- Zn2TeSe (space group P3m1, No. 156), holes: HSE06+SOC highest power factor normalised by the relaxation time at 300 K 3.5 ×10¹⁰ W/(m K² s), highest power factor normalised by the relaxation time at 600 K 9.9 ×10¹⁰ W/(m K² s), highest power factor normalised by the relaxation time at 900 K 18 ×10¹⁰ W/(m K² s)
- In2GeTe4 (space group I-42m, No. 121), holes: r2SCAN+SOC (remark: The undoped crystal's own electrons and holes change the coefficient by 10 μV/K or more up to 10¹⁹ per cm³ at 300 K, up to 10²⁰ at 600 K and up to 10²⁰ at 900 K, and the second set's often at heavier doping and lower temperature too. Those values, of which some even have their sign reversed, hang on the gap, and on giving electrons and holes the same relaxation time. r2SCAN usually makes a gap too narrow. HSE06 gives these bands a gap of 0.29 eV) highest power factor normalised by the relaxation time at 300 K 15 ×10¹⁰ W/(m K² s), highest power factor normalised by the relaxation time at 600 K 31 ×10¹⁰ W/(m K² s), highest power factor normalised by the relaxation time at 900 K 39 ×10¹⁰ W/(m K² s)
- Ga5P3Se3 (space group Pmm2, No. 25): HSE06+SOC intrinsic σ/τ along the a axis at 900 K 0.00063 ×10¹⁸ per Ω m s, intrinsic σ/τ along b at 900 K 0.00018 ×10¹⁸ per Ω m s, conductivity-to-relaxation-time ratio (undoped, c direction, 900 K) 0.00026 ×10¹⁸ per Ω m s
- Nb2Co2GaBi (space group I-42d, No. 122): r2SCAN+SOC (remark: The undoped crystal's own electrons and holes change the coefficient by 10 μV/K or more up to 10¹⁹ per cm³ at 900 K, and the second set's often at heavier doping and lower temperature too. Those values hang on the gap, and on giving electrons and holes the same relaxation time. HSE06 gives these bands a gap of 1.25 eV) intrinsic σ/τ at 600 K 0.00041 ×10¹⁸ per Ω m s, intrinsic σ/τ at 900 K 0.027 ×10¹⁸ per Ω m s
- Ba2MgAu3Al4 (space group P-4m2, No. 115): r²SCAN NN Au–Al separation 2.65 Å, NN Mg–Al separation 2.77 Å, NN Ba–Al separation 3.49 Å
- Li2BaSrSb2 (space group P-3m1, No. 164): r²SCAN effective mass of electrons 0.40 m_e
- Si0.6Al0.23Ca0.17O0.543N0.781 glass: r2SCAN+rVV10 (remark: a learned potential made the glass; this method failed its lab check; its conductivities tend to be low) thermal conductivity at 600 K from Allen-Feldman theory 1.37 W m-1 K-1
- Sc6MnGa5 (space group Immm, No. 71): r²SCAN Sc 3d projected DOS at the Fermi level (states/eV per Sc atom) 0.81, Mn 3d projected DOS at the Fermi level (states/eV per Mn atom) 1.33, Ga 4s projected DOS at the Fermi level (states/eV per Ga atom) 0.025, Ga 4p projected DOS at the Fermi level (states/eV per Ga atom) 0.24
- Cu2O (space group Pn-3m), interstitial H: HSE06 trap level Et − Ev (+/0) 0.70 eV, trap depth Ec − Et (+/0) 1.33 eV
- LaMg2Au4Zn (space group R-3m, No. 166): r²SCAN La 5d projected DOS at the Fermi level (states/eV per La atom) 1.22, La 4f projected DOS at the Fermi level (states/eV per La atom) 0.088, Au 5d projected DOS at the Fermi level (states/eV per Au atom) 0.075, Zn 3d projected DOS at the Fermi level (states/eV per Zn atom) 0.005
- Na2NiZnO4 (space group P2/m), +2.4% uniaxial strain along [100]: HSE06 (remark: without LO-TO splitting) highest-frequency Γ mode without LO–TO splitting 596 1/cm
- VRuNi2Si5 (space group Imm2): r2SCAN-L density of states within about 0.4 eV of the Fermi energy 0.307 states/eV per atom
- rutile SnO2 (space group P42/mnm), Ga on Sn's site next to Zn on Sn's site: r²SCAN (remark: the host may rearrange around Ga_Sn–Zn_Sn(-1)) E_bind (Ga_Sn^{-} + Zn_Sn^{0} → (Ga_Sn–Zn_Sn)^{-}, isolated defects minus complex) 0.21 eV
- RbCdP (space group P63/mmc): PBEsol+D3(BJ) elastic stiffness constant C13 13.49 GPa, elastic stiffness constant C33 39.33 GPa, elastic stiffness constant C44 18.07 GPa, isotropic Poisson ratio (VRH) 0.229, longitudinal sound velocity vl (polycrystalline) 3.887 km s⁻¹, S-wave velocity of the polycrystalline material 2.303 km s⁻¹
- AgTe2F11 (space group Ima2, No. 46): r2SCAN shifted to the HSE06 gap refractive index in the long-wavelength limit 1.52, electronic part of the relative permittivity (εel) 2.30, optical constant n at 589 nm 1.54, static electronic birefringence 0.037, birefringence (λ = 589 nm) 0.046, direct absorption edge (α = 1 μm⁻¹) 3.02 eV
- B3P2Bi (space group P3m1, No. 156), same cell size and shape as B3P2Sb: MVS density of states within about 0.4 eV of the Fermi energy 0.072 states/eV per atom